Calculated properties

GGA-PBEsol gives LiAgSc2Se4 (#82) a unit cell volume (16 atoms) of 418.3 Å³ and a volume per atom of 26.14 Å³. rev-vdW-DF2 predicts that Ta4GeSn3 (P-43m) has a unit cell volume of 238.5 Å³ and a number of formula units Z of 1. r²SCAN gives Pt2Co5Al7 (P2/m) a unit cell volume (Z = 1) of 171.7 Å³ and a volume per atom of 12.27 Å³. r²SCAN+D3(BJ)-ATM gives Ag2InGaSe4 (I-42m) a unit cell volume (16 atoms) of 416.8 Å³ and a volume per atom of 26.05 Å³.